First-principles data

Compound & Symmetry & System & Method & Result \\
\hline
zinc platinum oxide (Zn$_2$PtO$_4$) & P1, triclinic & platinum on the zinc site & r2SCAN, against HSE06's band edges & depth of the donor charge transition level from the CBM 0.57 eV; energy separation between the deepest defect level and the nearest band edge 1.09 eV \\
GeSiS$_4$ & I$\bar{4}$, tetragonal & antimony incorporated on the silicon sublattice & r2SCAN, against HSE06's band edges & depth of the donor charge transition level from the CBM 1.67 eV; acceptor energy level E$_A$ measured from the top of the valence band 2.15 eV; energy separation between the deepest defect level and the nearest band edge 1.67 eV \\
Ge3SiO8 & P3221 & interstitial F & r2SCAN, against HSE06's band edges & depth of the donor charge transition level from the CBM 4.42 eV; acceptor energy level E$_A$ measured from the top of the valence band 2.12 eV; energy separation between the deepest defect level and the nearest band edge 2.12 eV \\
zinc-blende BeS & - & lead incorporated on the beryllium sublattice & r2SCAN, against HSE06's band edges & depth of the donor charge transition level from the CBM 2.04 eV; energy separation between the deepest defect level and the nearest band edge 2.04 eV \\